Computed values

formula  symmetry  system  method  average transverse strain [%]
trigonal PbGeSeO₆  P312  +1.5% uniaxial strain along [0001]  DFT-HSE06  -0.233
tetragonal WNi₄Al₃  I4/mmm  -2% uniaxial strain along [001]  DFT-r2SCAN  0.779